Calculations on the 237Np Mössbauer spectrum of LiNp4O12 [P-1] with DFT (r2SCAN) yield a mean IS (vs. NpAl₂) of -49 mm/s.